SevenNet-0 (machine-learned potential) gives Tl3Br2I in P-6m2, hexagonal a unit cell volume of 246.2 Å³ and a number of formula units Z of 1.

r²SCAN+rVV10 gives strontium tin selenide (Sr2SnSe3) in Imm2, orthorhombic a unit cell volume of 356.9 Å³, a number of formula units Z of 2 and a volume per atom of 29.74 Å³.

r²SCAN+U predicts that magnesium manganese oxide (Mg4MnO5) in C2/m, monoclinic has a unit cell volume (Z = 2) of 193.2 Å³ and a volume per atom of 9.660 Å³.

r²SCAN+U+rVV10 gives nickel manganese chloride (NiMn5Cl12) in C2/m, monoclinic a unit cell volume of 804.6 Å³, a number of formula units Z of 2 and a volume per atom of 22.35 Å³.

r2SCAN gives Cs2XeF6 in Cmce a unit cell volume of 840.2 Å³, a number of formula units Z of 4 and a volume per atom of 23.34 Å³.

r2SCAN predicts that the Mn-Ru-Ga compound MnRu3Ga2 in P2/m, monoclinic has a unit cell volume (Z = 1) of 80.52 Å³.

PBEsol predicts that Pb3In2O6 in I4/mmm has a unit cell volume of 349.4 Å³, a number of atoms in the cell of 22 and a volume per atom of 15.88 Å³.

r2SCAN predicts that cerium yttrium sulfide (CeY2S3) in Immm, orthorhombic has a unit cell volume (12 atoms) of 265.6 Å³.

PBE predicts that α-Ta5Si3 in I4/mcm has a unit cell volume (32 atoms) of 513.0 Å³ and a volume per atom of 16.03 Å³.

r²SCAN+rVV10 predicts that MgSi2Se5 in C222_1, orthorhombic has a unit cell volume of 803.8 Å³ and a number of formula units Z of 4.

PBEsol predicts that In4AlP3Sb2 in R3m has a unit cell volume (hexagonal axes) of 834.8 Å³ and a number of formula units Z of 3.

HSE06 gives Rb3Ti3O(PO4)3(P2O7) in Pca21 a unit cell volume of 1729 Å³ and a number of formula units Z of 4.

PBEsol predicts that indium gallium phosphide (InGa3P4) in Cm, monoclinic has a unit cell volume (16 atoms) of 341.2 Å³ and a volume per atom of 21.33 Å³.

OFR2 predicts that Zr2Sn in Pnma has a unit cell volume (Z = 4) of 262.5 Å³ and a volume per atom of 21.88 Å³.

PBEsol gives the Mg-Zr-Sc-Ru compound Mg2ZrSc5Ru4 in I4/mmm, tetragonal a unit cell volume (24 atoms) of 444.1 Å³.

r2SCAN predicts that GaAlBi2 in P-4m2 has a unit cell volume of 128.6 Å³ and a number of formula units Z of 1.

r2SCAN gives yttrium copper antimonide (YCuSb) in R3m, rhombohedral a unit cell volume (hexagonal axes) of 994.9 Å³ and a number of atoms in the cell of 45.

r2SCAN gives Cs3(BH4)(B12H12) in P23 a unit cell volume of 475.2 Å³, a number of atoms in the cell of 32 and a volume per atom of 14.85 Å³.

PBEsol gives potassium lithium niobium oxide (KLi3Nb4O12) in R3, rhombohedral a unit cell volume (hexagonal axes) of 682.7 Å³ and a number of formula units Z of 3.

MACE-MPA-0+D3(BJ) (machine-learned potential) gives barium aluminum zirconium oxide (BaAl2ZrO6) in P4/mmm, tetragonal a unit cell volume of 106.4 Å³ and a number of atoms in the cell of 10.

PBEsol predicts that defect chalcopyrite CdIn2Te4 has a unit cell volume (14 atoms) of 483.1 Å³.

r2SCAN predicts that gallium niobium oxide (Ga2Nb4O13) in C2/m, monoclinic has a unit cell volume of 494.4 Å³, a number of atoms in the cell of 38 and a volume per atom of 13.01 Å³.

SCAN+rVV10 predicts that PtS2O8 in C2/m, monoclinic (remark: doubtful: it relaxed to a cell whose proportions differ from the given one's by over 8%) has a unit cell volume (Z = 2) of 277.0 Å³.

r2SCAN gives K2TeO3 in P-3 a unit cell volume (12 atoms) of 241.4 Å³.

GFN1-xTB (tight binding) gives SiSn in P63/mmc (remark: doubtful: it relaxed to a cell whose proportions differ from the given one's by over 8%) a unit cell volume of 75.42 Å³ and a number of atoms in the cell of 4.

HSE06 gives MgHfO3 in R-3 a unit cell volume (hexagonal axes) of 344.7 Å³ and a number of atoms in the cell of 30.

r2SCAN gives Zr2Pt2GaP in I-42d a unit cell volume (24 atoms) of 460.1 Å³ and a volume per atom of 19.17 Å³.

rev-vdW-DF2 predicts that strontium gallium nitride (SrGaN) in P4/nmm, tetragonal has a unit cell volume of 112.2 Å³, a number of atoms in the cell of 6 and a volume per atom of 18.70 Å³.

PBE gives SmPd2Ga2 in I4/mmm a unit cell volume of 196.0 Å³ and a number of atoms in the cell of 10.

PBEsol predicts that barium indium germanide (Ba2In3Ge) in R-3m, rhombohedral has a unit cell volume (hexagonal axes, 18 atoms) of 506.6 Å³ and a volume per atom of 28.14 Å³.

EAM (force field) gives Fe4Pd4Pt5 in I4/m a unit cell volume (Z = 2) of 354.0 Å³ and a volume per atom of 13.62 Å³.

PBE gives bcc W a unit cell volume (2 atoms) of 32.26 Å³.